DFT results

TaZr2 [Cmmm, orthorhombic]; r2SCAN+D3(BJ); unit cell volume (Z = 4): 248.5 Å³
TiPdPtAu [I-4m2]; SevenNet-0 (machine-learned potential); unit cell volume: 127.3 Å³; number of formula units Z: 2
Ag2S3 [Fdd2, orthorhombic]; PBEsol; unit cell volume (Z = 8): 888.3 Å³
lutetium scandate [R3m, rhombohedral]; PBE; unit cell volume (hexagonal axes, 15 atoms): 201.1 Å³